Computed values

We ran HSE06 on a spinel CdS4Y2(1 1 1) slab (half a layer of Y termination above Cd, from the bulk band edges) and found that its surface ionisation energy is 5.31 eV.

We ran CHGNet 0.3.0 (machine-learned potential) on La6SSb3Se2 in C2/m (+3% [010] uniaxial strain) and found that its lowest zone-center optical phonon frequency (negative if imaginary) is -53.42 1/cm.

We ran r²SCAN on In2MgSrZn2 in P-3m1 and found that its lightness in the CIE L*a*b* color space is 84, its CIELAB a* (+ red, − green) is 0.00, its yellowness (b*) is -2 and its colour coordinate C* (CIELAB) is 2.

When holes in Ba3Hf2O7 in I4/mmm is calculated with HSE06+SOC, the thermopower S with 1e+18 carriers/cm³ at 300 K is 747 μV/K, the thermopower S with 1e+19 carriers/cm³ at 300 K is 549 μV/K, the thermopower S with 1e+20 carriers/cm³ at 300 K is 352 μV/K and the thermopower S with 1e+21 carriers/cm³ at 300 K is 169 μV/K.

We ran PBEsol+U on Cl6HgMnNa2 in R3 (moments aligned ferromagnetically) and found that its net spin moment is 0.50 μB per atom.

When Sc4C2BiSb in P-6m2 is calculated with r²SCAN, the EFG Vzz (Sb) is -36.6 ×10²¹ V/m², the EFG asymmetry parameter η at the Sb site is 0.00, the Sb quadrupolar coupling magnitude is 481 MHz and the highest pure quadrupole resonance frequency of antimony is 144 MHz.

When holes in Ca2GeSe3 in Immm is calculated with HSE06+SOC, the thermopower S with 1e+18 carriers/cm³ at 600 K is 698 μV/K, the thermopower S with 1e+19 carriers/cm³ at 600 K is 500 μV/K, the thermopower S with 1e+20 carriers/cm³ at 600 K is 301 μV/K and the thermopower S with 1e+21 carriers/cm³ at 600 K is 97 μV/K.

We ran r2SCAN+U on MnAlIrO6 in P-31c (at 600 K) (remark: metallic, and in good metals electrons carry most of the heat; the lattice part leaves out scattering by electrons, so may be too high) and found that its phonon thermal conductivity in the a direction inside one 100 nm grain is 4.1 W/m-K, its κL ∥ b (within one 100 nm grain) is 4.1 W/m-K and its lattice thermal conductivity along the c axis within a single 100 nm grain is 3.2 W/m-K.

When Sc4CBiSb in Cmcm is calculated with r²SCAN (remark: metallic, and in good metals electrons carry most of the heat), the bulk-to-shear modulus ratio is 1.78, the longitudinal wave speed cL is 4.87 km/s, the shear-wave speed cs is 2.76 km/s, the average sound velocity is 3.07 km/s, the ΘD is 329 K and the lower limit of lattice thermal conductivity is 0.75 W/m-K.

When TaNbO4 in I41/a is calculated with HSE06, of the electrons alone, at long wavelengths, the refractive index n is 2.655 and the birefringence Δn is 0.214.

When the v_Si^{0} defect (next to 3 Ti and 3 W) in C2SiTi2W in P3m1 (supercell of 48 atoms) is calculated with r²SCAN, the average nearest-neighbor outward relaxation at the defect site is 0.057 Å and the maximum host-atom displacement Δr_max is 0.153 Å.

We ran r²SCAN on B2CLaNi2 in I4/mmm and found that its average La Bader charge is 1.65 e, its average Ni Bader charge is -0.11 e, its average B Bader charge is 0.47 e and its average C Bader charge is -2.36 e.

When FrLiS2Zn in I-4m2 is calculated with r2SCAN shifted to the HSE06 gap, the refractive index perpendicular to the c axis at 589 nm is 2.20 and the RI at 589 nm (along c) is 2.14.

We ran r2SCAN with hybrid band edges on GaN with an amorphous La0.9Ca0.1O1.24N0.14 overlayer (remark: a learned potential made the glass) and found that its hole barrier height is -0.42 eV.

When Be2F5Rb in C2 is calculated with r²SCAN, the average on-site IFC (Rb) is 34 N/m, the average on-site IFC (Be) is 310 N/m and the average on-site IFC (F) is 164 N/m.

When PtSiTa4 in P4/mcc is calculated with r²SCAN, the mean atomic volume is 16.8 Å^3/atom.